First-principles data

Calculations on monoclinic Na$_5$LiFe$_2$(CO$_3$)$_2$(PO$_4$)$_2$ (Pm) with r2SCAN+U yield a unit cell volume of 299.3 Å³ and a number of formula units Z of 1.
With r2SCAN+rVV10, we obtain for Ga(NH2)F2 (Cmcm) a cell volume of 221.8 Å³ and a number of atoms in the cell of 24.
With r2SCAN+rVV10, we obtain for CdCl2 (P42/mnm) a unit-cell volume of 149.8 Å³ and a number of atoms in the cell of 6.
With PET-OMat-S (machine-learned potential), we obtain for orthorhombic BaCo$_2$As$_2$ (Fmmm) a unit cell volume of 399.6 Å³ and a number of atoms in the cell of 20.